KCuHgSiTe4 (P31) | r²SCAN | unit cell volume (24 atoms): 768.2 Å³ | volume per atom: 32.01 Å³